Simulation summary

AgAuO·H2O (space group P21) by r2SCAN+rVV10 → formation energy per atom -0.6 eV per atom
Ba$_4$AgAu$_3$ (space group Pm) by r2SCAN meta-GGA → second-order elastic constant C$_{46}$ 0.4 GPa
AlCl3 (space group C2/m), mobile electrons by HSE06 + SOC → max. power factor/τ (T = 300 K) 9.8 ×10¹⁰ W/(m K² s), max. power factor/τ (T = 600 K) 25 ×10¹⁰ W/(m K² s), max. power factor/τ (T = 900 K) 35 ×10¹⁰ W/(m K² s)
cubic Y2O3 (space group Ia-3), F on O's site next to N on O's site by HSE06 hybrid DFT (remark: F_O–N_O(+5) may not be converged) → metastable E(5+/4+) - E$_{VBM}$ 1.06 eV, metastable E$_{CBM}$ - E(5+/4+) 4.59 eV
AgIn$_4$ (space group I4/mmm), neutral C$_{i}$ center, 25-atom cell, Ag-rich by r2SCAN meta-GGA → defect formation enthalpy ΔH$_f$ 2.9 eV
CaIn$_2$Sb$_2$ (space group R$\bar{3}$m) by r2SCAN+rVV10 → formation energy per atom -0.6 eV per atom
BiSeI (space group C2/m), on the lattice of BiSI by r2SCAN+D3(BJ) → lowest ω$_{opt}$(Γ) (< 0 if imaginary) 40.79 cm^-1
BaCaGe (space group Pnma), (100)-oriented surface, 8.5 Å film by r2SCAN meta-GGA → electron work function 3.5 eV
R-3 BaSnF6(11-20) on Fm-3m GeTe(111) by r2SCAN+rVV10 with HSE06 band edges → barrier height for holes going from BaSnF$_6$ to GeTe -6.74 eV, barrier height for electrons going from GeTe to BaSnF$_6$ 0.73 eV
MoCoZn$_2$ (space group P4mm) by r2SCAN + SOC → μ$_{orb}$ of Co (spins ∥ c) 0.062 μ_B, Co orbital magnetic moment (spin quantization axis along a) 0.061 μ_B
wollastonite (CaSiO$_3$) (space group P$\bar{1}$) by r2SCANh → electronic dielectric constant 2.64, lowest zone-center optical phonon frequency 82 cm^-1, highest phonon frequency at Γ with the non-analytical term correction 1149 cm^-1
SrNiO$_3$ (space group P6$_3$mc), -1.5% biaxial strain in the (11-20) plane by WC (remark: doubtful) → electron effective mass 1.44 m_e